First-principles data

crystal; symmetry; functional; result; observed
Y2SbH3; C2/m; r2SCAN shifted to the HSE06 gap; "RI (long-wavelength limit) 3.61; clamped-ion dielectric permittivity ε(∞) 13.0; real refractive index (589 nm) 3.59; double refraction at long wavelengths 0.289; Δn at 589 nm 0.742; E_onset (direct absorption, α = 1/μm) 0.89 eV"; -
C6H6O5S; P21/c; r2SCAN+rVV10 shifted to the HSE06 gap; "RI (long-wavelength limit) 1.74; clamped-ion dielectric permittivity ε(∞) 3.03; real refractive index (589 nm) 1.78; double refraction at long wavelengths 0.252; Δn at 589 nm 0.286; Abbe no. 23"; -
Eu7Cl2F12; P-6; r2SCAN shifted to the HSE06 gap; "RI (long-wavelength limit) 1.72; clamped-ion dielectric permittivity ε(∞) 2.97; real refractive index (589 nm) 1.76; double refraction at long wavelengths 0.012; Δn at 589 nm 0.015; Abbe no. 23"; -
CdBaPoO; P63mc; r2SCAN shifted to the HSE06 gap with spin–orbit coupling; "RI (long-wavelength limit) 2.63; clamped-ion dielectric permittivity ε(∞) 6.92; real refractive index (589 nm) 2.69; double refraction at long wavelengths 0.356; Δn at 589 nm 0.147; E_onset (direct absorption, α = 1/μm) 0.94 eV"; -
K4SrU3O12; Im-3m; r2SCAN shifted to the HSE06 gap with spin–orbit coupling; "RI (long-wavelength limit) 1.93; clamped-ion dielectric permittivity ε(∞) 3.71; real refractive index (589 nm) 1.98; Abbe no. 23; E_onset (direct absorption, α = 1/μm) 3.64 eV; calculated absorption onset energy minus bandgap 0.22 eV"; -
CrCu2SiS4; I-42m; r2SCAN shifted to the HSE06 gap; "RI (long-wavelength limit) 2.71; clamped-ion dielectric permittivity ε(∞) 7.32; real refractive index (589 nm) 2.71; double refraction at long wavelengths 0.095; Δn at 589 nm 0.921; E_onset (direct absorption, α = 1/μm) 1.68 eV"; -
UCaSr2N4; P2/m; r2SCAN shifted to the HSE06 gap; "RI (long-wavelength limit) 2.49; clamped-ion dielectric permittivity ε(∞) 6.20; real refractive index (589 nm) 2.72; double refraction at long wavelengths 0.182; Δn at 589 nm 0.209; E_onset (direct absorption, α = 1/μm) 2.54 eV"; -
KCa12Si4O26S2F; R-3m; r2SCAN shifted to the HSE06 gap; "RI (long-wavelength limit) 1.67; clamped-ion dielectric permittivity ε(∞) 2.78; real refractive index (589 nm) 1.68; double refraction at long wavelengths 0.015; Δn at 589 nm 0.015; Abbe no. 62"; -
C3H9N9O; P21; r2SCAN+rVV10 shifted to the HSE06 gap; "RI (long-wavelength limit) 1.71; clamped-ion dielectric permittivity ε(∞) 2.92; real refractive index (589 nm) 1.73; double refraction at long wavelengths 0.174; Δn at 589 nm 0.188; Abbe no. 38"; -
HgSrBr4; I41/a; r2SCAN+rVV10 shifted to the HSE06 gap; "RI (long-wavelength limit) 2.00; clamped-ion dielectric permittivity ε(∞) 3.98; real refractive index (589 nm) 2.08; double refraction at long wavelengths 0.071; Δn at 589 nm 0.086; Abbe no. 14"; -
ice XI (water); -; r2SCAN+rVV10 shifted to the HSE06 gap; "RI (long-wavelength limit) 1.34; clamped-ion dielectric permittivity ε(∞) 1.79; real refractive index (589 nm) 1.34; double refraction at long wavelengths 0.002; Δn at 589 nm 0.002; Abbe no. 83"; "H2O (ice I, P63/mmc): electronic permittivity = 1.72 (243 K, square of optical refractive index); H2O (ice Ih, P63/mmc): refractive index = 1.31 (273.15 K); H2O (ice, hexagonal, P63/mmc): size of the birefringence = 0.0014 (at 589 nm)"
Bi2(SO4)3; R-3; r2SCAN shifted to the HSE06 gap with spin–orbit coupling; "RI (long-wavelength limit) 1.73; clamped-ion dielectric permittivity ε(∞) 2.98; real refractive index (589 nm) 1.76; double refraction at long wavelengths 0.017; Δn at 589 nm 0.019; Abbe no. 28"; -
C14H11NO2S; P-1; r2SCAN+rVV10 shifted to the HSE06 gap; "RI (long-wavelength limit) 1.80; clamped-ion dielectric permittivity ε(∞) 3.24; real refractive index (589 nm) 1.85; double refraction at long wavelengths 0.204; Δn at 589 nm 0.239; Abbe no. 23"; -
CrAg3O4Cl; P4/nmm; r2SCAN shifted to the HSE06 gap; "RI (long-wavelength limit) 2.35; clamped-ion dielectric permittivity ε(∞) 5.50; real refractive index (589 nm) 2.58; double refraction at long wavelengths 0.007; Δn at 589 nm 0.048; E_onset (direct absorption, α = 1/μm) 2.81 eV"; -
AgLaPoS; R-3m; r2SCAN+rVV10 shifted to the HSE06 gap; "RI (long-wavelength limit) 2.96; clamped-ion dielectric permittivity ε(∞) 8.76; real refractive index (589 nm) 3.63; double refraction at long wavelengths 0.038; Δn at 589 nm 0.098; E_onset (direct absorption, α = 1/μm) 2.04 eV"; -
VScSbO6; C2/c; r2SCAN+U shifted to the HSE06 gap; "RI (long-wavelength limit) 2.13; clamped-ion dielectric permittivity ε(∞) 4.52; real refractive index (589 nm) 2.22; double refraction at long wavelengths 0.170; Δn at 589 nm 0.226; E_onset (direct absorption, α = 1/μm) 2.77 eV"; -